DFT results

compound, symmetry, theory, result
HfZrGa6, "I4mm, no. 107", GGA-PBEsol, cell volume V 265.1 Å³; number of formula units Z 2
Ti6MnSb, Pm-3, r²SCAN, cell volume (8 atoms) 138.8 Å³
Nb5CN4, "P-6m2, no. 187", GGA-PBEsol, cell volume V 107.6 Å³; number of formula units Z 1
Pd2In3Bi, "Fmm2, no. 42", HSE, unit cell volume (24 atoms) 510.5 Å³
PbSnO4, "Cmmm, no. 65", r2SCAN0, unit cell volume (Z = 2) 151.6 Å³
A15 V3Au, -, CHGNet 0.3.0 (machine-learned potential), volume of the unit cell (Z = 2) 116.2 Å³; volume per atom 14.52 Å³
Ta4SnC2As, "P-6m2, no. 187", GGA-PBEsol, volume of the unit cell 117.3 Å³; number of formula units Z 1
Pb2ZnSeTe2, "I4/mmm, no. 139", r²SCAN, volume of the unit cell 375.2 Å³; number of formula units Z 2; volume per atom 31.27 Å³
CsIF2, "P6_3/mmc, no. 194", DFT-LDA, unit-cell volume 234.5 Å³; number of atoms in the cell 8
FeCrTeO6, P-421m, r²SCAN, cell volume 190.4 Å³; number of formula units Z 2; volume per atom 10.58 Å³
TiVAlN, P-6m2, HSE, unit cell volume 96.51 Å³; number of atoms in the cell 8; volume per atom 12.06 Å³
Ba2ZrTiO6, "P4/mmm, no. 123", PET-MAD-S 1.6 (machine-learned potential), unit-cell volume 137.7 Å³; number of atoms in the cell 10
MoAg, "Pmma, no. 51", DFT-LDA, cell volume V 61.72 Å³; number of formula units Z 2
SnGe, "Fmmm, no. 69", GGA-PBE, unit cell volume 384.5 Å³; number of atoms in the cell 16
Li2Fe3Pd3Ga8, "Pm-3m, no. 221", r²SCAN, cell volume V (16 atoms) 218.9 Å³
CaLaFeAs4, Fmm2, r²SCAN, cell volume V 1305 Å³; number of formula units Z 8